| Formula | Space group | Theory | Result |
|---|---|---|---|
| K2ZnAt4O12·2H2O | C2 | r2SCAN | mean net atomic charge of K from Bader analysis 0.86 e; mean net atomic charge of Zn from Bader analysis 1.44 e; mean net atomic charge of At from Bader analysis 2.72 e; mean net atomic charge of O from Bader analysis -1.19 e; mean net atomic charge of H from Bader analysis 0.66 e |
| Ce2AmN3 | Immm | r2SCAN | mean net atomic charge of Ce from Bader analysis 1.81 e; mean net atomic charge of Am from Bader analysis 1.54 e; mean net atomic charge of N from Bader analysis -1.72 e |
| HgWO3F2 | P21/m | r2SCAN | mean net atomic charge of Hg from Bader analysis 1.31 e; mean net atomic charge of W from Bader analysis 3.22 e; mean net atomic charge of O from Bader analysis -1.03 e; mean net atomic charge of F from Bader analysis -0.73 e |
| Pd3Ag4 | Immm | r2SCAN | mean net atomic charge of Pd from Bader analysis -0.15 e; mean net atomic charge of Ag from Bader analysis 0.11 e |
| Sr3CaIr8 | R3m | r2SCAN | mean net atomic charge of Sr from Bader analysis 1.33 e; mean net atomic charge of Ca from Bader analysis 1.39 e; mean net atomic charge of Ir from Bader analysis -0.67 e |
| TlAg2GaS4 | I-4 | r2SCAN | mean net atomic charge of Tl from Bader analysis 0.95 e; mean net atomic charge of Ag from Bader analysis 0.44 e; mean net atomic charge of Ga from Bader analysis 1.32 e; mean net atomic charge of S from Bader analysis -0.79 e |
| ScCu4Zn8 | I4/mmm | r2SCAN | mean net atomic charge of Sc from Bader analysis 1.58 e; mean net atomic charge of Cu from Bader analysis -0.32 e; mean net atomic charge of Zn from Bader analysis -0.04 e |
| FrPd2S3 | R-3m | r²SCAN+rVV10 | mean net atomic charge of Fr from Bader analysis 0.82 e; mean net atomic charge of Pd from Bader analysis 0.39 e; mean net atomic charge of S from Bader analysis -0.53 e |